Compound, Space group, measured, Functional, Formation energy [eV per atom]
Rb4Zr3Se14, C2/c, -, r2SCAN+rVV10, -1.2
Cu3MnO5, C2221, -, DFT (r2SCAN), -1.0
Cs2TlIrBr6, P63mc, -, DFT (r2SCAN), -1.2
cobalt(III) oxyhydroxide, C2/m, -, DFT (r2SCAN), -1.2
Cs2CuHCl6, P42/mnm, -, r2SCAN+rVV10, -1.4
Ba7Sr, Fm-3m, -, DFT (PBEsol), 0.0
Rb2BaHg2F4, C2/m, -, r2SCAN+rVV10, -2.5
wurtzite CdS, P63mc, "formation enthalpy -162 kJ/mol, or -0.84 eV/atom (α (hexagonal), 298 K)", r2SCAN+D4, -0.8